formula; symmetry; case; method; remark; result; observed
CuMg₁₄Y; P6̄m2, No. 187; -; DFT (r2SCAN); -; "first-neighbor distance r(Mg–Cu) 2.98 Å; nearest-neighbour Mg–Mg distance 3.04 Å; first-neighbor distance r(Y–Mg) 3.20 Å"; -
Zn₅Mo₄; I4/mmm, No. 139; -; DFT (r2SCAN); -; "average Bader volume per Mo atom 15.8 Å³; average Bader volume per Zn atom 13.7 Å³"; -
Dy₃CeK₄S₈; R3̄m, No. 166; -; r²SCAN+rVV10; -; Ce local moment (Dy 4f moments not included) 0.99 μ_B; -
W₇Ta; P4/mmm, No. 123; zirconium replacing tantalum, 1 in 4; hybrid DFT (HSE06); -; ΔE_sub 0.88 eV; -
Sc3InS; Pm-3m; -; MS-PBEl; -; formation energy from the elements -0.90 eV atom⁻¹; -
orthorhombic VCaO₃; Pnma, No. 62; -; r²SCAN+rVV10; -; volume 10.5 Å³/atom; -
KNaFeSi4O10; P-1; -; r²SCAN+U; -; "E above hull 0.0 meV atom⁻¹; crystal density 2.77 g/cm^3"; density = 2.74 g/cm³ (phenaxite, single crystal)
rhombohedral barium bismuthate; R3̄, No. 148; bismuth monovacancy, site 3b at 0 0 0.5, in the growth that favours it most; r²SCAN with HSE06 band edges; further charges may be stable; formation energy with the Fermi level at midgap 1.63 eV; -
InAu₅Ba; R3̄m, No. 166; -; DFT (r2SCAN); -; worst-axis ρ_0λ 45.6 ×10⁻¹⁶ Ω m²; -
Al₂GaP₃; Immm, No. 71; -; DFT-PBEsol; -; minimum optical phonon frequency ω_min at the Γ point (imaginary modes negative) 102.1 cm⁻¹; -
InAu₁₀Sr; Pmmm, No. 47; -; DFT (r2SCAN); -; electronic density of states at the Fermi level N(E_F) 0.34 per eV per atom; -
BaP₄O₁₁; P2₁/c, No. 14; -; DFT (r2SCAN); -; "first-neighbor distance r(P–O) 1.46 Å; first-neighbor distance r(Ba–O) 2.61 Å"; -
SnZn₄Au₄; I4/m, No. 87; -; DFT (r2SCAN); -; "EFG tensor eigenvalue V_zz for Zn 1.85 ×10²¹ V/m²; (V_xx − V_yy)/V_zz at the Zn site 0.22; abs(C_Q) for Zn 5.46 MHz; highest Zn NQR frequency 1.62 MHz; (V_xx − V_yy)/V_zz at the Sn site 0.00"; -
CsAuHgTe2; Cmme; -; hybrid DFT (HSE06); without LO-TO splitting; highest Γ-point phonon frequency 193 cm⁻¹; -
CrB-type VB; Cmcm; -1.6% uniaxial strain along [010]; hybrid DFT (HSE06); -; minimum optical phonon frequency ω_min at the Γ point (imaginary modes negative) 260.8 cm⁻¹; -
AlMo₂V₅; I4/mmm, No. 139; -; DFT (r2SCAN); -; electronic density of states at the Fermi level N(E_F) 0.67 per eV per atom; -
Na₂BaMgP₂O₈; P3̄, No. 147; -; DFT (r2SCAN); -; "EFG tensor eigenvalue V_zz for P -1.82 ×10²¹ V/m²; (V_xx − V_yy)/V_zz at the P site 0.00"; -
interface between crystalline Hf₃MoC₄ and Al₂O₃, with 4.5 O/nm² at the interface; -; -; DFT (r2SCAN); "a learned potential made the glass; this method failed its lab check"; eWF 3.969 eV; -
tungsten trioxide (WO₃); Pbcn, No. 60; -; r²SCAN shifted to the HSE06 gap; -; "static refractive index n(0) 2.27; ion-clamped dielectric constant 5.16; n(589 nm) 2.38; long-wavelength refractive-index anisotropy 0.116; birefringence (λ = 589 nm) 0.164; Abbe value 15"; WO3 (P21/c): refractive index = 2.5 (single crystal, 298 K, mean of principal indices, modified Chaulnes method), electronic permittivity = 5 (300 K), size of the birefringence = 0.42 (single crystal, 298 K, maximum birefringence, modified Chaulnes method)
NpLiNa₂Cl₈; P2/m, No. 10; -; r²SCAN+rVV10; -; magnetic moment on the neptunium atom 2.18 μ_B; -
Fm-3m BaS(100) on Fm-3m BaO(100); -; -; r²SCAN+rVV10 with HSE06 band edges; -; "ΔE_v (BaS relative to BaO) 0.0564 eV; ΔE_c (BaS relative to BaO) -0.105 eV"; -
Ga₄MnO₈; C2/m, No. 12; at 600 K; r²SCAN+U; -; "median mean free path Λ of thermal energy carriers 27 nm; v_median of heat-carrying phonons 3.7 km s⁻¹; median relaxation time τ of the heat carriers 6.7 ps"; -
VMn2Co; P4/mmm; -; DFT (r2SCAN); -; "EFG tensor eigenvalue V_zz for V -0.38 ×10²¹ V/m²; (V_xx − V_yy)/V_zz at the V site 0.00; abs(C_Q) for V 0.477 MHz; highest V NQR frequency 0.102 MHz; EFG tensor eigenvalue V_zz for Mn 0.96 ×10²¹ V/m²; (V_xx − V_yy)/V_zz at the Mn site 0.00"; -
RbNaTeCl6; P312; -; DFT-PBEsol; -; formation energy from the elements -1.25 eV atom⁻¹; -
Sc₂Cu₂O₅; Pna2₁, No. 33; -; DFT (r2SCAN); -; separation of the two highest valence bands in the VBM spin channel 0.00 eV; -
klockmannite copper(II) selenide; -; -; DFT (r2SCAN); -; "average QTAIM charge of Cu 0.44 e; average QTAIM charge of Se -0.44 e"; -
Sr2CuO2Br; R-3m; F on O's site; r²SCAN with HSE06 band edges; -; "(+/0) CTL above the VBM 2.95 eV; (+/0) CTL below the CBM 1.24 eV; (0/−) CTL above the VBM 3.26 eV; (0/−) CTL below the CBM 0.93 eV"; -
CaVB₂O₆; P1̄, No. 2; at 300 K; r²SCAN+U; -; "lattice thermal conductivity along the a axis 10 W/mK; b-axis lattice thermal conductivity 10 W/mK; LTC along the c-axis 6.5 W/mK"; -
InTi₂C MAX phase; -; -; rVV10; -; "shear modulus (isotropic average) 95.5 GPa; polycrystalline elastic modulus E 229 GPa; isotropic Poisson's ratio 0.199; second-order elastic constant C11 276 GPa; second-order elastic constant C12 65.2 GPa; second-order elastic constant C13 54.6 GPa"; -
Ru₂BaGe₂B; P4/mmm, No. 123; -; DFT (r2SCAN); -; "Im ε_inter at ħω = 0.5 eV 17; Im ε_inter at ħω = 0.75 eV 25; Im ε_inter at ħω = 1 eV 22; Im ε_inter at ħω = 1.25 eV 22; Im ε_inter at ħω = 1.5 eV 23; Im ε_inter at ħω = 2 eV 13"; -
IrInBa₂O₆; C2/m, No. 12; (100) slab, BaO (out of Ba₂InIrO) termination above 2 O, BaInIr (out of Ba₂InIrO) and O; DFT (r2SCAN); -; site-projected magnetic moment of the outermost Ir atoms 0.73 μ_B; -
Al₂Zn₉Y; I4₁/amd, No. 141; -; DFT (r2SCAN); -; "Im ε_inter at ħω = 0.5 eV 141; Im ε_inter at ħω = 0.75 eV 97; Im ε_inter at ħω = 1 eV 67; Im ε_inter at ħω = 1.25 eV 56; Im ε_inter at ħω = 1.5 eV 51; Im ε_inter at ħω = 2 eV 40"; -